DFT results

| Compound | Space group | Functional | Result |
|---|---|---|---|
| PtCu3 | Pm-3m | DFT-r2SCAN | Pt 5d electron count per atom (filled states) 9.3; DOS-weighted average of E − EF over occupied Pt 5d states -3.13 eV; Cu 3d electron count per atom (filled states) 9.8; DOS-weighted average of E − EF over occupied Cu 3d states -2.48 eV |
| Sc4W2Al3C3 | No. 15 | DFT-r2SCAN | C 2p electron count per atom (filled states) 3.3; DOS-weighted average of E − EF over occupied C 2p states -3.65 eV |
| B2 MnZn | Pm-3m | DFT-r2SCAN | Mn 3d electron count per atom (filled states) 5.7; DOS-weighted average of E − EF over occupied Mn 3d states -3.43 eV; Zn 3d electron count per atom (filled states) 9.9; DOS-weighted average of E − EF over occupied Zn 3d states -7.77 eV |
| Ra2LaPaO6 | No. 225 | DFT-r2SCAN | La 5d electron count per atom (filled states) 1.3; barycentre of the filled part of the La 5d band referenced to the valence band edge Ev -2.37 eV; La 4f electron count per atom (filled states) 0.3; barycentre of the filled part of the La 4f band referenced to the valence band edge Ev -1.28 eV; Pa 6d electron count per atom (filled states) 1.8; barycentre of the filled part of the Pa 6d band referenced to the valence band edge Ev -2.76 eV |
| Mg3CrPt12 | No. 123 | DFT-r2SCAN | Cr 3d electron count per atom (filled states) 4.9; DOS-weighted average of E − EF over occupied Cr 3d states -2.11 eV; Pt 5d electron count per atom (filled states) 9.0; DOS-weighted average of E − EF over occupied Pt 5d states -3.42 eV |
| Ba2Pt3CuGa4 | No. 115 | DFT-r2SCAN | Ga 4s electron count per atom (filled states) 1.4; DOS-weighted average of E − EF over occupied Ga 4s states -6.33 eV; Ga 4p electron count per atom (filled states) 2.3; DOS-weighted average of E − EF over occupied Ga 4p states -3.08 eV |
| Li4VTe3O12 | No. 3 | DFT-r2SCAN | V 3d electron count per atom (filled states) 2.9; barycentre of the filled part of the V 3d band referenced to the valence band edge Ev -3.56 eV; Te 5s electron count per atom (filled states) 1.0; barycentre of the filled part of the Te 5s band referenced to the valence band edge Ev -10.25 eV; Te 5p electron count per atom (filled states) 1.4; barycentre of the filled part of the Te 5p band referenced to the valence band edge Ev -6.54 eV |
| In2(C2O4)3·6H2O | No. 14 | r²SCAN+rVV10 | In 5s electron count per atom (filled states) 0.6; barycentre of the filled part of the In 5s band referenced to the valence band edge Ev -6.05 eV; In 5p electron count per atom (filled states) 0.8; barycentre of the filled part of the In 5p band referenced to the valence band edge Ev -4.91 eV; H 1s electron count per atom (filled states) 0.4; barycentre of the filled part of the H 1s band referenced to the valence band edge Ev -6.78 eV |
| La2Cu3Ag | No. 69 | DFT-r2SCAN | Ag 4d electron count per atom (filled states) 9.7; DOS-weighted average of E − EF over occupied Ag 4d states -5.54 eV |
| K3SmGa3B12S12I | No. 182 | DFT-r2SCAN | B 2p electron count per atom (filled states) 2.4; S 3p electron count per atom (filled states) 4.6; I 5p electron count per atom (filled states) 5.7; barycentre of the filled part of the I 5p band referenced to the valence band edge Ev -1.05 eV |
| K4PaNb3O12 | No. 229 | DFT-r2SCAN | Nb 4d electron count per atom (filled states) 2.5; barycentre of the filled part of the Nb 4d band referenced to the valence band edge Ev -3.42 eV; O 2p electron count per atom (filled states) 4.9; barycentre of the filled part of the O 2p band referenced to the valence band edge Ev -2.08 eV |
| Ba3Pa2PuAs6 | No. 12 | r²SCAN+rVV10 | Pu 5f electron count per atom (filled states) 5.3; DOS-weighted average of E − EF over occupied Pu 5f states -1.22 eV; As 4s electron count per atom (filled states) 1.5; DOS-weighted average of E − EF over occupied As 4s states -10.30 eV; As 4p electron count per atom (filled states) 4.0; DOS-weighted average of E − EF over occupied As 4p states -2.37 eV |